| Crystal | Space group | Case | Functional | Remark | Net moment [μB per atom] | experimental value |
|---|---|---|---|---|---|---|
| Co (cobalt metal) | Fm3̄m | -3% uniaxial strain parallel to [001] | r2SCAN meta-GGA | - | 1.86 | unstrained Co (fcc, Fm-3m): saturation moment per atom = 1.7 μB (bulk phase value) |
| IrO(NO₃)₂ | Cmcm | - | r²SCAN+rVV10 | the magnetic order is undecided | 0.01 | - |
| intermetallic La₆GaSn₂ | - | (10-10) film, thickness: approx. 7 Å, indexing: ordered cell, substitution: Ce for outermost La | DFT-LDA | - | 0.28 | - |
| intermetallic Ni₅Al₃ | P3m1 | ferromagnetic configuration | optPBE-vdW | - | 0.16 | - |